DFT results

r2SCAN meta-GGA run on tetragonal distrontium zinc disilicate (Sr2ZnSi2O7) (#113) finished: S_vib(50 K) = 18 J/(mol K), S_vib(100 K) = 65 J/(mol K), S_vib(200 K) = 158 J/(mol K), S_vib(298 K) = 236 J/(mol K), S_vib(600 K) = 406 J/(mol K), S_vib(1000 K) = 548 J/(mol K)
r2SCAN meta-GGA run on ZnBe2Se3 (Cc) finished: S_vib(50 K) = 13.8 J/(mol K), S_vib(100 K) = 47.4 J/(mol K), S_vib(200 K) = 109.8 J/(mol K), S_vib(298 K) = 157.2 J/(mol K), S_vib(600 K) = 252.6 J/(mol K), S_vib(1000 K) = 327.0 J/(mol K)
r2SCAN meta-GGA run on orthorhombic Co7Nb2 (#69) finished: S_vib(50 K) = 17.1 J/(mol K), S_vib(100 K) = 77.4 J/(mol K), S_vib(200 K) = 190.8 J/(mol K), S_vib(298 K) = 270.9 J/(mol K), S_vib(600 K) = 421.2 J/(mol K), S_vib(1000 K) = 534.6 J/(mol K)
r2SCAN meta-GGA run on trigonal manganese(II) hexacyanoosmate(II) (Mn2Os(CN)6) (#162) finished: S_vib(50 K) = 22 J/(mol K), S_vib(100 K) = 76 J/(mol K), S_vib(200 K) = 189 J/(mol K), S_vib(298 K) = 282 J/(mol K), S_vib(600 K) = 484 J/(mol K), S_vib(1000 K) = 651 J/(mol K)
r2SCAN meta-GGA run on demartinite (KSF) (K2SiF6) finished: S_vib(50 K) = 25.2 J/(mol K), S_vib(100 K) = 73.8 J/(mol K), S_vib(200 K) = 157.5 J/(mol K), S_vib(298 K) = 222.3 J/(mol K), S_vib(600 K) = 360.0 J/(mol K), S_vib(1000 K) = 469.8 J/(mol K); vs experiment: K2SiF6 (Fm-3m): standard entropy 226 J/(mol K) (298 K)
r²SCAN+U run on tetragonal FeK2O7P2 (#113) finished: S_vib(50 K) = 25 J/(mol K), S_vib(100 K) = 82 J/(mol K), S_vib(200 K) = 179 J/(mol K), S_vib(298 K) = 256 J/(mol K), S_vib(600 K) = 422 J/(mol K), S_vib(1000 K) = 563 J/(mol K)
r²SCAN+rVV10 run on CuAlBr4 (P-42c) finished: S_vib(50 K) = 52.2 J/(mol K), S_vib(100 K) = 114.0 J/(mol K), S_vib(200 K) = 196.8 J/(mol K), S_vib(298 K) = 251.4 J/(mol K), S_vib(600 K) = 352.2 J/(mol K), S_vib(1000 K) = 427.8 J/(mol K)
r²SCAN+rVV10 run on trigonal SrCl2·6H2O (#150) finished: S_vib(50 K) = 32 J/(mol K), S_vib(100 K) = 103 J/(mol K), S_vib(200 K) = 237 J/(mol K), S_vib(298 K) = 346 J/(mol K), S_vib(600 K) = 580 J/(mol K), S_vib(1000 K) = 779 J/(mol K); vs experiment: standard entropy 93.4 cal/(mol K) for SrCl2(H2O)6 (298 K)
r²SCAN+rVV10 run on orthorhombic Se3SnSr (#62) finished: S_vib(50 K) = 27.0 J/(mol K), S_vib(100 K) = 78.5 J/(mol K), S_vib(200 K) = 153.0 J/(mol K), S_vib(298 K) = 200.0 J/(mol K), S_vib(600 K) = 285.5 J/(mol K), S_vib(1000 K) = 349.0 J/(mol K)
r2SCAN meta-GGA run on tetragonal CuGeInS4 (#82) finished: S_vib(50 K) = 27.3 J/(mol K), S_vib(100 K) = 74.9 J/(mol K), S_vib(200 K) = 156.1 J/(mol K), S_vib(298 K) = 215.6 J/(mol K), S_vib(600 K) = 331.1 J/(mol K), S_vib(1000 K) = 418.6 J/(mol K)
r2SCAN meta-GGA run on tetragonal O6RuSbZn (#102) finished: S_vib(50 K) = 7.2 J/(mol K), S_vib(100 K) = 34.2 J/(mol K), S_vib(200 K) = 99.9 J/(mol K), S_vib(298 K) = 159.3 J/(mol K), S_vib(600 K) = 292.5 J/(mol K), S_vib(1000 K) = 401.4 J/(mol K)
r2SCAN meta-GGA run on Sr2Ru3O8 (C2/m) finished: S_vib(50 K) = 20 J/(mol K), S_vib(100 K) = 68 J/(mol K), S_vib(200 K) = 173 J/(mol K), S_vib(298 K) = 264 J/(mol K), S_vib(600 K) = 462 J/(mol K), S_vib(1000 K) = 620 J/(mol K)